First-principles data

According to vdW-DF2, monoclinic CoIr₃Ru(0 0 1) (C2/m, No. 12) (thickness t = 10.1 Å) has a net magnetic moment of 0.3 μB/atom.